{"formula": "a-Ge₇As₇Te₆₃S₂₃ (at.%)", "xc": "r2SCAN+rVV10", "remark": "a learned potential made the glass; the alloy has partly unmixed", "density [g/cm³]": 4.92}
{"formula": "ε-dititanium nitride", "sg": "#136", "xc": "r²SCAN", "mean ε2 of the transitions between bands from 800 to 2500 nm": 24.9, "mean absorption of a small sphere in water from 700 to 1350 nm [μm² per μm³]": 6.4, "mean absorption of a small sphere in water from 400 to 700 nm [μm² per μm³]": 14.8}
{"formula": "AlNb₃(PO₄)₆", "sg": "#146", "xc": "r²SCAN", "mean Bader charge (Al) [e]": 2.64, "mean Bader charge (Nb) [e]": 3.04, "mean Bader charge (P) [e]": 3.92, "mean Bader charge (O) [e]": -1.47}
{"formula": "MgGa₂Sn", "sg": "#123", "xc": "r²SCAN", "quadrupole coupling size (Ga) [MHz]": 10.0, "highest NQR line (Ga) [MHz]": 5.20, "field gradient Vzz (Sn) [×10²¹ V/m²]": 4.29, "field gradient's asymmetry (Sn)": 0.00}
{"formula": "CoPd₂InSb", "sg": "#187", "xc": "r²SCAN", "remark": "doubtful: it includes the strain energy of another functional's geometry", "energy of formation [eV/atom]": -0.24}
{"formula": "La₅Si₃N", "sg": "#140", "xc": "r²SCAN", "magnetisation [T]": 0.086, "spin polarisation at Fermi level [%]": 52}
{"formula": "Ba₂LuO₃(O₂)", "sg": "#123", "xc": "r²SCAN", "computed band gap [eV]": 0.00}
{"formula": "ZnGa₂SeS₃", "sg": "#1", "xc": "r²SCAN", "mean on site force constant (Zn) [N/m]": 104, "mean on site force constant (Ga) [N/m]": 179, "mean on site force constant (Se) [N/m]": 147, "mean on site force constant (S) [N/m]": 152}
{"formula": "ScFe₃Ge₂", "sg": "#191", "xc": "r²SCAN", "states at the Fermi level [per eV per atom]": 0.21}
{"formula": "Ca₃Sn₂O₇", "sg": "#36", "xc": "HSE06", "electronic permittivity": 3.57, "refractive index": 1.89, "birefringence": 0.015, "reflectance below the gap": 0.095, "electronic polarisability [Å³ per formula unit]": 17.2}
{"formula": "Pb₂SnSTeSe", "sg": "#8", "xc": "HSE06", "remark": "doubtful", "hole mass (harmonic mean over directions) [m_e]": 0.147}
{"formula": "Dy₃Al₄", "sg": "#115", "xc": "r²SCAN", "remark": "4f levels left out", "computed band gap [eV]": 0.00}